formula  symmetry  theory  unit cell volume [Å³]  number of formula units Z
Li2MgCdSb2  P-4m2  r²SCAN  147.4  1